| Crystal | Space group | System | Functional | Result |
|---|---|---|---|---|
| SnSi5C2 | Amm2 | - | PET-OMAD-S (machine-learned potential) | lowest optical phonon at the zone centre (negative if imaginary) 86.81 cm⁻¹ |
| Ge2 Mn1 Se4 | R-3m, rhombohedral | at 2 GPa | r2SCAN+rVV10 | lowest optical phonon at the zone centre (negative if imaginary) 42.95 cm⁻¹ |
| Cl2 Cs1 Li1 | P4/nmm, tetragonal | - | PBEsol | lowest optical phonon at the zone centre (negative if imaginary) 33.13 cm⁻¹ |
| In1 Na1 O4 Sn1 | I-4, tetragonal | on the lattice of NaInGeO4 | PBEsol | lowest optical phonon at the zone centre (negative if imaginary) 125.6 cm⁻¹; mean electronic relative permittivity 3.546; long-wavelength refractive index (mean over directions) 1.883; birefringence (extraordinary less ordinary index) 0.077 |